Computed values

When Ga2Ni3IrRe2 (#115) is calculated with SevenNet-l3i5 (machine-learned potential) (remark: doubtful: it relaxed to a cell whose proportions differ from the given one's by over 8%), the unit cell volume is 105.9 Å³, the number of atoms in the cell is 8 and the volume per atom is 13.24 Å³.

When RhSb (#194) is calculated with DFT-r2SCAN, the unit cell volume is 76.66 Å³ and the number of atoms in the cell is 4.

When Mn4STe3 (#160) is calculated with DFT-PBEsol (remark: not the ground state), the unit cell volume (hexagonal axes) is 653.2 Å³ and the number of formula units Z is 3.

When Ba2CsPCl2 (#187) is calculated with SevenNet-l3i5 (machine-learned potential), the unit cell volume (Z = 1) is 234.0 Å³.

When UScBa2S6 (#14) is calculated with r2SCAN+rVV10, the unit cell volume (20 atoms) is 514.8 Å³.

When In3ZnPSe4 (#1) is calculated with DFT-HSE06, the unit cell volume (Z = 1) is 247.5 Å³ and the volume per atom is 27.50 Å³.

When AlAuZr (#187) is calculated with DFT-HSE06, the unit cell volume (6 atoms) is 111.5 Å³ and the volume per atom is 18.59 Å³.

When Zr4P3 (#166) is calculated with r2SCAN+rVV10, the unit cell volume (hexagonal axes, Z = 3) is 415.6 Å³.

When In5CdTm2 (#123) is calculated with DFT-r2SCAN, the unit cell volume is 188.0 Å³, the number of formula units Z is 1 and the volume per atom is 23.50 Å³.

We ran DFT-r2SCAN on Sr2ZrO2S2 (I4/mmm) and found that its unit cell volume (14 atoms) is 271.2 Å³.

We ran PBE+D3(BJ) on AlBNAs (R3m) and found that its unit cell volume (hexagonal axes, 12 atoms) is 148.2 Å³.

When Pt8CoAuZn6 (Cmmm) is calculated with DFT-r2SCAN, the unit cell volume is 463.3 Å³ and the number of formula units Z is 2.